At the r2SCAN+rVV10 level, non-crystalline LaAlHfYOxNy (La:Al:Hf:Y = 63:19:9:9, O:N = 68:32) (remark: a learned potential made the glass) shows a density of 6.04 g cm⁻³. At the r2SCAN+rVV10 level, a neutral Cd vacancy in Cd4Zn12S15 (I-43m) shows a change in net magnetic moment per vacancy of 0.00 μB. At the r2SCAN level, the Y-Sc compound YSc₇ (Fm3̄m) shows a density of states at the Fermi level of 1.08 per eV per atom. At the r2SCAN level, RbOH (Cmc21) (remark: signs depend on the cell's orientation) shows a r23 (ionic) of 1.55 pm/V, a r13 (ionic) of 1.32 pm/V, a r42 (ionic) of 0.42 pm/V, a r33 (ionic) of 0.10 pm/V and a r51 (ionic) of -0.53 pm/V. At the r2SCAN+rVV10 level, Fr2PdP2 (Cmcm) shows an electron band mass of 0.69 mₑ. According to r2SCAN, LaCo2PN (Cmcm) has a maximum sphere-projected spin moment of 1.40 μB, a splitting between spin-up and spin-down bands averaged over the top 1 eV of filled states of 0.049 eV, a splitting between spin-up and spin-down bands averaged over the bottom 1 eV of empty states of 0.063 eV, a maximum current spin polarization of 18 % and an E(best non-AM order) − E(best AM order) of 14 meV per magnetic atom. At the r2SCAN+U level, Cu₆NbO₈ (copper niobium oxide) (F222) shows a Cu 3d projected DOS at the Fermi level (states/eV per Cu atom) of 0.074, a Nb 4d projected DOS at the Fermi level (states/eV per Nb atom) of 0.037 and an O 2p projected DOS at the Fermi level (states/eV per O atom) of 0.021. According to r2SCAN with HSE06's shift, amorphous In48Sn34Si18 oxide (remark: a learned potential made the glass) has a n (λ = 633 nm) of 1.971. At the r2SCAN level, Sc₂CuSb (scandium copper antimonide) (Amm2) shows a calculated SOC-corrected band gap of 0.00 eV. According to r2SCAN, Ru₂PuSiC (Cmcm) has an E_F-referenced center of mass of the occupied Si 3p partial DOS of -3.67 eV, a C 2p electron count per atom (filled states) of 2.9 and an E_F-referenced center of mass of the occupied C 2p partial DOS of -4.25 eV. According to r2SCAN, the Mg-Zr-Ag compound Mg₃ZrAg₂ (P4/mmm) (remark: metallic, and in good metals electrons carry most of the heat) has a ratio of bulk to shear moduli (K/G) of 1.89, a compressional wave velocity of 4.71 km/s, a shear-wave speed c_s of 2.62 km/s, a mean sound velocity v_m of 2.92 km/s, a T_Debye of 323 K and a κ_min of 0.76 W/mK. At the r2SCAN level, double perovskite IrCaSr₂O₆ (at 300 K) shows a grain-interior phonon thermal conductivity parallel to a at 100 nm grain size of 2.2 W/mK, a phonon thermal conductivity in the b direction inside one 100 nm grain of 2.0 W/mK and a κ_L along c in a single 100 nm grain of 2.3 W/mK. At the r2SCAN level, CoSF (P2/m) shows a first-neighbor distance r(Co–F) of 2.06 Å and a S–S nearest-neighbor distance of 2.13 Å. According to r2SCAN, Sr3N2 (C2/m) has a mean Bader effective charge Q_B of Sr of 1.35 e and a mean Bader effective charge Q_B of N of -2.02 e. According to r2SCAN+rVV10, Ba2Zn2SnAs4 (C2/m) has a density of states at the Fermi level of 0.046 per eV per atom. At the r2SCAN+D3(BJ) level, a neutral S vacancy (site 6 of 10) in W4MoS10 (R3m) (45-atom cell) shows an average outward breathing displacement of the defect's nearest neighbours of -0.022 Å and a maximum host-atom displacement of 0.103 Å. At the r2SCAN level, VO2F (Cc) (remark: signs depend on the cell's orientation) shows a second-order nonlinear coefficient d33 of -47.2 pm/V, a second-order nonlinear coefficient d11 of -13.5 pm/V, a second-order nonlinear coefficient d32 of -11.2 pm/V, a second-order nonlinear coefficient d13 of 10.3 pm/V, a second-order nonlinear coefficient d31 of -10.0 pm/V and a second-order nonlinear coefficient d12 of -6.07 pm/V. At the r2SCAN level, K4ReO5 (I4) shows a cell volume per atom of 18 Å³ per atom. At the r2SCAN level, the Sc-Ta-Co-Ru compound ScTaCoRu (F4̄3m) shows a N(E_F) with SOC of 0.34 per eV per atom and a cohesive energy with SOC of 5.99 eV atom⁻¹. According to r2SCAN, Sr4GaAl3 (Pmm2) has a width of the hyperbolic frequency range of 0.00 eV and an average interband ε₂ between 800 and 2500 nm of 19. According to HSE06, the v_Se defect in Ga₂GeSe (I4̄2d) (remark: further charges may be stable) has a trap level E_t − E_v (2+/0) of 0.52 eV, a trap depth E_c − E_t (2+/0) of 0.68 eV, a trap level E_t − E_v (0/2−) of 1.06 eV and a trap depth E_c − E_t (0/2−) of 0.13 eV. According to rMS-RPBEl, K2NiF4-type Ca₂SiO₄ has a ΔH_f of -2.8 eV atom⁻¹. Experiment gives Ca2SiO4 (phase not stated) a formation enthalpy of -2328.4 kJ/mol, or -3.4475 eV/atom (298 K). According to PET-OMat-S (machine-learned potential), the Ni-Ag compound NiAg₈ (I4/mmm) (remark: without LO-TO splitting) has a maximum zone-center phonon frequency (no LO-TO splitting) of 158 cm-1. According to r2SCAN, the Hf-Ti-Ni compound HfTiNi₂ (P2₁/m) has an elastic stiffness C44 of 85.0 GPa, an elastic stiffness C55 of 25.0 GPa, an elastic stiffness C66 of 89.8 GPa, an elastic stiffness C15 of 17.0 GPa, an elastic stiffness C25 of 5.4 GPa and an elastic stiffness C35 of -21.6 GPa.